compound & space group & system & theory & remark & result \\
\hline
TiCoB & Pnma & - & DFT (r2SCAN) & - & atomic volume 10.2 Å³/atom \\
TeSe3O8 & Ama2 & - & HSE06+D3(BJ) & - & effective mass of electrons 0.66 mₑ \\
CaIrPtSi$_2$ & P4/nmm & - & DFT (PBEsol) & - & calculated electronic band gap 0.00 eV \\
AgZn$_2$GaS$_4$ & Pmn2$_1$ & - & an optimally tuned hybrid (PBE-based) & - & tuned short-range exact-exchange admixture 29.8 %; spread of the Wannier function used for tuning 2.09 Å² \\
BeGeSi29N40 & P1 & - & DFT (r2SCAN) & - & atomic volume 10.3 Å³/atom \\
hexagonal Er-Co-Ga compound ErCo3Ga2 & P6/mmm & - & DFT (r2SCAN) & - & gallium electric field gradient (V$_{zz}$) -10.0 ×10²¹ V/m²; gallium electric field gradient (EFG) asymmetry parameter 0.83; magnitude of C$_Q$(Ga) 41.4 MHz; maximum gallium nuclear quadrupole resonance (NQR) frequency 22.9 MHz \\
YRhAg$_2$ & I4/mmm & - & DFT (r2SCAN) & - & plasma energy 4.35 eV; v$_F$,rms 6.60 ×10⁵ m/s; ρλ 17.9 ×10⁻¹⁶ Ω m²; minimum plasma frequency 4.10 eV; largest intraband plasma frequency 4.81 eV; electrical resistivity times electron mean free path (ρ·λ) for transport along the best axis 14.0 ×10⁻¹⁶ Ω m² \\
P4/mbm RbAlF4(001) on 4H SiC(11-20) & - & - & r2SCAN+rVV10 with HSE06 band edges & - & hole barrier from RbAlF$_4$ into SiC -1.68 eV; electron barrier from SiC into RbAlF$_4$ 4.84 eV \\
Na$_4$LiCoF$_8$ & Cmmm & - & r2SCAN+U & - & E above hull 36 meV/atom; theoretical density 2.77 g/cc \\
CaIrTeO$_6$ & P$\bar{3}$1c & - & DFT (r2SCAN) & - & ∂E$_g$/∂p -5.5 meV/GPa; calculated volumetric deformation potential of the energy gap 0.54 eV; calculated hydrostatic deformation potential of the lowest direct gap (dE/d ln V) 0.62 eV; d ln μ/d ln V of the magnetic moment μ 0.13; inverse volume compressibility 99.1 GPa \\
In2TeS & - & sheet & hybrid DFT (HSE06) & doubtful & electron affinity 4.51 eV \\
HgZnSeS & Cc & - & MACE-MPA-0 (machine-learned potential) & - & lowest zone-centre optic mode frequency (negative when imaginary) 34.91 cm⁻¹ \\
CsIn$_3$ & I$\bar{4}$m2 & - & DFT (r2SCAN) & - & B$_0$ 25 GPa \\
V$_5$Mo$_4$Re & P4/mmm & - & DFT (r2SCAN) & - & ρλ along the worst axis 9.99 ×10⁻¹⁶ Ω m² \\
Sc$_2$TiGa$_9$ & P4/mmm & neutral Ti-on-Ga antisite (TiGa) (site 3 of 4), 24-atom supercell & HISS & - & density of states N(E) averaged over approximately E$_F$ ± 0.4 eV 0.321 states/eV per atom \\
silver tetrathioarsenate (Ag$_3$AsS$_4$) & Pmn2$_1$ & neutral S vacancy defect (VS), lattice site 2a (0 0.81 0.15), μ_S at the S-rich limit & DFT (r2SCAN) & - & formation energy 0.61 eV \\